compound	symmetry	system	theory	remark	result	experiment
PF5	I4/m	-	r²SCAN+rVV10 shifted to the HSE06 gap	-	refractive index at 589 nm (E ⊥ c) 1.40; refractive index for 589 nm light polarised parallel to the c-axis 1.42	-
rhombohedral MgHfAs2	R3m, No. 160	-	PET-OMAD-S (machine-learned potential)	without LO-TO splitting	top zone-centre optical mode 238 cm⁻¹	-
trigonal HfZrSe2Te2	P-3m1, No. 164	-	optB88-vdW	-	E_f -1.2 eV/atom	-
AgAu3Sc4O8	P63/mmc	-	HSE	-	calculated Eg^SOC 2.82 eV; mass per unit volume 7.55 g/cm³; formation energy with respect to competing phases 4 meV atom⁻¹	-
rhombohedral Na2AmIO6	R-3, No. 148	-	r²SCAN	-	magnetic moment per atom 0.6 μ_B/atom	-
monoclinic In2O3	C2/m, No. 12	at 15 GPa	HSE	-	calculated E_gap 2.6 eV	In2O3 (Ia-3) at ambient pressure: band gap = 2.8 eV (indirect)
Ti2GaN MAX phase	-	[1-100] axis strained uniaxially by +0.8%	HSE	-	calculated E_gap 0.0 eV	-
m-HfO2	-	Ba–Sr defect pair (BaHf–SrHf)	r²SCAN	the host may rearrange around Ba_Hf–Sr_Hf(0); the host may rearrange around Ba_Hf(0); the host may rearrange around Sr_Hf(0)	complex binding energy ((Ba_Hf–Sr_Hf) (q = 0) formed from Ba_Hf (q = 0) + Sr_Hf (q = 0), energy cost of separating the pair) 1.71 eV	-
tetragonal Y5CuAl4	P4/mmm, No. 123	-	r²SCAN	-	number of 4d electrons per yttrium atom in filled states 2.2; centroid of the occupied Y 4d PDOS (EF = 0) -2.06 eV; number of 3d electrons per copper atom in filled states 9.7; centroid of the occupied Cu 3d PDOS (EF = 0) -3.04 eV; number of 3p electrons per aluminum atom in filled states 2.2; centroid of the occupied Al 3p PDOS (EF = 0) -2.19 eV	-
orthorhombic BaCu6Ge2S8	Pbcm, No. 57	Sb on the Ge site (SbGe), direct coordinates 0.01 0.25 0, Wyckoff symbol 4c	r²SCAN with HSE06 band edges	-	number of unpaired electrons in the +1 charge state 0.00; number of unpaired electrons in the 0 charge state 1; number of unpaired electrons in the -1 charge state 0.00	-
monoclinic TlRhF6	C2/m, No. 12	-	r²SCAN+rVV10	-	m*_DOS,h 18 m_0; effective valence band density of states (300 K) 1.9e+21 cm^-3; ΔE(VB1–VB2) 0.01 eV	-
orthorhombic CrAsSiO	Pmmn, No. 59	↑↑ spin arrangement	r²SCAN	-	V/N 18 Å³ per atom	-
hexagonal Mg5Pd3Ag	P63/mcm, No. 193	-	r²SCAN	-	perceptual lightness L* 89; color coordinate a* 2; CIELAB b* 16; CIE 1976 a,b chroma 16	-
tetragonal Nb2CuSn	P4/mmm, No. 123	-	r²SCAN	-	⟨q_Bader⟩(Nb) 0.56 e; ⟨q_Bader⟩(Cu) -0.57 e; ⟨q_Bader⟩(Sn) -0.54 e	-
triclinic BaSb2F12	P-1, No. 2	-	r²SCAN+rVV10	-	first-neighbor distance r(Sb–F) 1.85 angstrom; first-neighbor distance r(Ba–F) 2.76 angstrom	-
rhombohedral NaTlO2	R-3m, No. 166	-	HSE	-	calculated minimum direct energy gap 1.94 eV; calculated Eg^SOC 1.80 eV; calculated SOC-corrected minimum direct gap 1.90 eV	-
tetragonal MgHfYAg	P4mm, No. 99	-	PET-MAD-S 1.6 (machine-learned potential)	-	polycrystalline shear modulus in the Voigt-Reuss-Hill approximation 30.06 GPa; Young's modulus E in the Hill approximation 76.51 GPa; elastic constant C11 88.67 GPa; elastic constant C12 29.53 GPa; elastic constant C13 48.17 GPa; elastic constant C33 75.76 GPa	-
orthorhombic BaSbO(BO3)	Pnma, No. 62	La on the Ba site (LaBa)	HSE	-	(+/−) charge transition level above the VBM 3.71 eV; (+/−) charge transition level below the CBM 1.13 eV	-
tetragonal La2AuSn8	P4/mmm, No. 123	-	r²SCAN	-	main component Vzz of the EFG tensor at La 3.97 ×10²¹ V/m²; ηQ(La) 0.00; size of the La NMR quadrupolar coupling CQ 19.8 MHz; highest ν_NQR(La) 4.23 MHz	-
La4IrPd	C2/c	-	r²SCAN	-	electronic density of states at the Fermi level N(EF) 1.05 per eV per atom	-
monoclinic K2PuSnBr8	P2/m, No. 10	-	r²SCAN+U	-	E_f -1.5 eV/atom	-
orthorhombic AgZnGaTe3	C2221, No. 20	-	HSE	-	calculated E_gap 1.5 eV	-
KAgMgBr4	P21/m	-	r²SCAN+rVV10 shifted to the HSE06 gap	-	RI (long-wavelength limit) 1.80; high-frequency dielectric constant ε∞ 3.23; index of refraction at 589 nm 1.83; long-wavelength birefringence 0.044; refractive-index anisotropy at 589 nm 0.045; Abbe number Vd 32	-
tetragonal Ta2RuPtSn2	I-42d, No. 122	C on the Sn site (CSn), growth conditions most conducive to defect formation	r²SCAN with HSE06 band edges	further charges may be stable	formation energy with the Fermi level at midgap 5.97 eV	-